First-principles data

Calculations on the (10-14) surface plane of rhombohedral ScGa(BO3)2 in R-3 (outermost layer O, subsurface O and ScGaB2O2) with DFT (r2SCAN) yield a surface energy of 0.92 J m-2.